Computed values

compound & symmetry & functional & result \\
\hline
Pb2SSe & P4/mmm & DFT (PBEsol) & volume of the conventional unit cell (4 atoms) 108.0 Å³ \\
yttrium monoaluminate (YAlO3) & #167 & SevenNet-0 (machine-learned potential) & volume of the conventional unit cell (hexagonal axes, Z = 6) 312.3 Å³ \\
Sr39LaCu15HgO64 & #1 & r2SCAN+U & volume of the conventional unit cell 1712 Å³; number of formula units Z 1; volume per atom 14.27 Å³ \\
KH2PO3S & #8 & DFT (PBE) & volume of the conventional unit cell (16 atoms) 243.4 Å³ \\
LuMn2Sb2 & #164 & MACE-MPA-0 (machine-learned potential) & volume of the conventional unit cell (5 atoms) 115.7 Å³ \\
zinc-blende ZnSe & F-43m & SCAN & volume of the conventional unit cell 180.2 Å³; number of atoms in the cell 8 \\
wurtzite InP & P63mc & GFN1-xTB (tight binding) & volume of the conventional unit cell (Z = 2) 106.8 Å³ \\
SrLaPt2As2 & #164 & PET-OMat-S (machine-learned potential) & volume of the conventional unit cell 141.5 Å³; number of formula units Z 1; volume per atom 23.59 Å³ \\
AlCoNi & I4mm & DFT (PBEsol) & volume of the conventional unit cell 66.85 Å³; number of formula units Z 2 \\
Sr4Ga2O7 & P21/c & r2SCAN meta-GGA & volume of the conventional unit cell 1202 Å³; number of formula units Z 6; volume per atom 15.41 Å³ \\
Al3CrZr24N32 & #164 & r2SCAN meta-GGA & volume of the conventional unit cell (Z = 1) 730.8 Å³ \\
CsLiNp2Se4 & #63 & r2SCAN+rVV10 & volume of the conventional unit cell 937.3 Å³; number of formula units Z 4 \\
RhPdAgIn & #216 & r2SCAN meta-GGA & volume of the conventional unit cell 260.5 Å³; number of formula units Z 4 \\
K3InCl4 & #65 & r2SCAN+rVV10 & volume of the conventional unit cell (16 atoms) 491.4 Å³ \\
MgNi2Ga2Bi & #164 & r2SCAN meta-GGA & volume of the conventional unit cell (12 atoms) 218.5 Å³ \\
V3NbAl2N2 & #156 & PET-MAD-S 1.6 (machine-learned potential) & volume of the conventional unit cell (Z = 1) 97.53 Å³ \\
LaCu2 & #191 & DFT (PBE) & volume of the conventional unit cell 63.97 Å³; number of atoms in the cell 3; volume per atom 21.32 Å³ \\
ScInN2 & P2/m & DFT (PBEsol) & volume of the conventional unit cell (16 atoms) 190.3 Å³ \\
BaFeRhP2 & #119 & r2SCAN meta-GGA & volume of the conventional unit cell 189.1 Å³; number of atoms in the cell 10 \\
MgBNi3 & Pm-3m & DFT-LDA & volume of the conventional unit cell 53.91 Å³; number of formula units Z 1 \\
RbCeTeSe & #160 & r2SCAN+rVV10 & volume of the conventional unit cell (hexagonal axes, Z = 3) 433.9 Å³ \\
Ba2BiI & R-3m & r2SCAN+rVV10 & volume of the conventional unit cell (hexagonal axes, Z = 3) 553.4 Å³ \\
PbGe8C & R3m & r2SCAN meta-GGA & volume of the conventional unit cell (hexagonal axes) 668.0 Å³; number of formula units Z 3 \\
Mg5NbRh6 & #65 & r2SCAN meta-GGA & volume of the conventional unit cell 357.6 Å³; number of atoms in the cell 24 \\
CaSn3Se4 & #221 & vdW-DF-C09 & volume of the conventional unit cell (Z = 1) 216.9 Å³; volume per atom 27.11 Å³ \\
SrNbF6 & #225 & PET-MAD-S 1.6 (machine-learned potential) & volume of the conventional unit cell (Z = 4) 683.0 Å³ \\
EuO(NO3) & Aem2 & r2SCAN+rVV10 & volume of the conventional unit cell 297.8 Å³; number of formula units Z 4 \\
W2TaMo3 & #35 & r2SCAN meta-GGA & volume of the conventional unit cell (12 atoms) 192.9 Å³ \\
HfVSe4 & #123 & DFT (PBE) & volume of the conventional unit cell (Z = 1) 131.7 Å³ \\
chromium sesquioxide (Cr2O3) & #167 & r2SCAN meta-GGA & volume of the conventional unit cell (hexagonal axes) 288.9 Å³; number of atoms in the cell 30 \\
ZrTaAlC & #164 & PET-OMat-S (machine-learned potential) & volume of the conventional unit cell 127.0 Å³; number of formula units Z 2 \\
elemental gallium (Ga) & #205 & DFT-LDA & volume of the conventional unit cell (8 atoms) 140.0 Å³ \\